Ca$_{4}$CuZn$_{3}$ (#25) was studied in r²SCAN, where its unit cell volume (Z = 1) equals 204.6 Å³.
MoCrP$_{2}$ (#194) was studied in r²SCAN, where its unit cell volume (Z = 2) equals 114.8 Å³.
Within r²SCAN+U, Na$_{3}$CaMgCr$_{3}$Si$_{8}$O$_{24}$ (#3) is found to have a unit cell volume (40 atoms) of 425.2 Å³ and a volume per atom of 10.63 Å³.
Within r²SCAN+U, zinc ferrite (#11) is found to have a unit cell volume of 185.2 Å³ and a number of atoms in the cell of 14.
Within r²SCAN, BaTi2O5 (C2/m) is found to have a unit cell volume (Z = 6) of 612.0 Å³ and a volume per atom of 12.75 Å³.
Within MACE-MPA-0 (machine-learned potential), Sc4As3Se (Pm-3m) is found to have a unit cell volume (Z = 1) of 164.0 Å³ and a volume per atom of 20.50 Å³.
Within SevenNet-l3i5 (machine-learned potential), V$_{8}$O$_{15}$ (#2) is found to have a unit cell volume of 487.3 Å³ and a number of atoms in the cell of 46.
Within r²SCAN, Sr$_{6}$ScAl(BO$_{3}$)$_{6}$ (#148) is found to have a unit cell volume (hexagonal axes, Z = 3) of 1130 Å³.
Within r²SCAN+D3(BJ), SbOI$_{3}$ (#12) is found to have a unit cell volume of 629.7 Å³, a number of atoms in the cell of 20 and a volume per atom of 31.48 Å³.
Li$_{2}$TlGaSe$_{4}$ (#42) was studied in GGA-PBEsol, where its unit cell volume equals 788.1 Å³ and its number of formula units Z equals 4.
Within rVV10, WVS2Te2 (P3m1, #156) is found to have a unit cell volume (Z = 1) of 133.6 Å³.
Within SOGGA, MgZrSb (#129) is found to have a unit cell volume (6 atoms) of 135.3 Å³ and a volume per atom of 22.55 Å³.
Within GGA-PBEsol, Ga$_{3}$PAsBi (#44) is found to have a unit cell volume (12 atoms) of 293.1 Å³.
Within GGA-PBEsol, PbGeSn$_{4}$S$_{4}$TeSe (#8) is found to have a unit cell volume (Z = 4) of 1242 Å³.
Y$_{2}$Sc$_{2}$InN$_{5}$ (#5) was studied in GGA-PBEsol, where its unit cell volume (Z = 4) equals 509.3 Å³.
B20 MnSi (P213) was studied in GGA-PBE, where its unit cell volume equals 92.16 Å³ and its number of atoms in the cell equals 8.